Compound	Functional	Remark	Result
amorphous InWMgOx (In:W:Mg = 71:16:13)	r2SCAN+rVV10	a learned potential made the glass; this method failed its lab check; its conductivities tend to be low	Allen–Feldman thermal conductivity κ_AF at T = 600 K 0.816 W/(m·K)
amorphous ZnMgZrOx (Zn:Mg:Zr = 74:15:11)	r2SCAN+rVV10	a learned potential made the glass; this method failed its lab check; its conductivities tend to be low	Allen–Feldman thermal conductivity κ_AF at T = 100 K 0.468 W/(m·K); Allen–Feldman thermal conductivity κ_AF at T = 150 K 0.613 W/(m·K); Allen–Feldman thermal conductivity κ_AF at T = 200 K 0.712 W/(m·K); Allen–Feldman thermal conductivity κ_AF at T = 250 K 0.779 W/(m·K); Allen–Feldman thermal conductivity κ_AF at T = 400 K 0.881 W/(m·K); Allen–Feldman thermal conductivity κ_AF at T = 500 K 0.910 W/(m·K)
an amorphous solid of 12.2% Sc2O3, 22.0% Al2O3, 65.8% SiO2 by moles	r2SCAN+rVV10	a learned potential made the glass; this method failed its lab check; its conductivities tend to be low	Allen–Feldman thermal conductivity κ_AF at T = 100 K 0.449 W/(m·K); Allen–Feldman thermal conductivity κ_AF at T = 150 K 0.642 W/(m·K); Allen–Feldman thermal conductivity κ_AF at T = 200 K 0.779 W/(m·K); Allen–Feldman thermal conductivity κ_AF at T = 250 K 0.878 W/(m·K); Allen–Feldman thermal conductivity κ_AF at T = 400 K 1.05 W/(m·K); Allen–Feldman thermal conductivity κ_AF at T = 500 K 1.11 W/(m·K)
amorphous Ti51Bi49 oxide	r2SCAN+rVV10	a learned potential made the glass; this method failed its lab check; its conductivities tend to be low	Allen–Feldman thermal conductivity κ_AF at T = 100 K 0.350 W/(m·K); Allen–Feldman thermal conductivity κ_AF at T = 150 K 0.494 W/(m·K); Allen–Feldman thermal conductivity κ_AF at T = 200 K 0.600 W/(m·K); Allen–Feldman thermal conductivity κ_AF at T = 250 K 0.676 W/(m·K); Allen–Feldman thermal conductivity κ_AF at T = 400 K 0.797 W/(m·K); Allen–Feldman thermal conductivity κ_AF at T = 500 K 0.834 W/(m·K)